Ca₂AgZn [Amm2, no. 38] / r2SCAN / shortest Ag–Zn bond length: 2.70 Å / shortest Ca–Ag bond length: 3.16 Å / shortest Ca–Zn bond length: 3.18 Å
KPbBr3 [Cmcm] / r2SCAN+rVV10 / volume per atom: 34 A^3/atom
Sc₂RuZn₂ [I4/mmm, no. 139] / r2SCAN / Sc 3d electron count per atom (filled states): 2.0 / occupied Sc 3d band center relative to the Fermi level: -2.21 eV / Ru 4d electron count per atom (filled states): 7.5 / occupied Ru 4d band center relative to the Fermi level: -2.42 eV / Zn 3d electron count per atom (filled states): 10 / occupied Zn 3d band center relative to the Fermi level: -7.82 eV
Be6BCl3F12 [R-3m], (21-31) surface / r2SCAN / surface energy: 0.3 J/m2
K4LiCu3F12 [Im-3m] / r2SCAN / energy above the convex hull: 0.0 meV per atom / E_coh: 3.88 eV/atom / ρ_calc: 3.80 g cm⁻³
ordered RuSe₀.₅S₁.₅ [P2₁, no. 4], conduction electrons / r2SCAN + spin-orbit coupling (remark: The undoped crystal's own electrons and holes change the coefficient by 10 μV/K or more up to 10¹⁹ per cm³ at 900 K, and the second set's often at heavier doping and lower temperature too. Those values hang on the gap, and on giving electrons and holes the same relaxation time. r2SCAN usually makes a gap too narrow. HSE06 gives these bands a gap of 1.45 eV) / (PF/τ)_max (300 K): 2.4 ×10¹⁰ W/(m K² s) / (PF/τ)_max (600 K): 6.7 ×10¹⁰ W/(m K² s) / (PF/τ)_max (900 K): 12 ×10¹⁰ W/(m K² s)
Li₄Cr₃VO₈ [P2/m, no. 10] / r2SCAN+U / energy above the convex hull: 5 meV per atom / ρ_calc: 4.28 g cm⁻³
MgBrCl [C2/m, no. 12] / r2SCAN+rVV10 shifted to the HSE06 gap / long-wavelength refractive index: 1.78 / electronic contribution to the dielectric constant: 3.16 / n at 589 nm: 1.80 / long-wavelength birefringence: 0.024 / Δn(589 nm): 0.026 / Abbe's number: 43
cubic V₃Sb(111) on a cubic HfO₂(111) substrate / r2SCAN+rVV10 / shortest distance across the interface: 1.97 Å / interface dipole: 0.12 eV
bcc Li(100) on a marcasite-type NiSb₂(010) substrate / r2SCAN+rVV10 / work of separation W_sep: 2.40 J/m2 / shortest distance across the interface: 2.44 Å / ΔΦ (Li relative to NiSb₂): -1.62 eV
Sr2MgZn [P4/mmm] / r2SCAN / shortest Sr–Zn bond length: 3.38 Å / shortest Sr–Mg bond length: 3.63 Å
NaRhS₂ [P-3m1, no. 164], +1% [11-20] uniaxial strain / PBEsol / lowest optical phonon frequency at Γ (imaginary shown as negative): 122.5 cm-1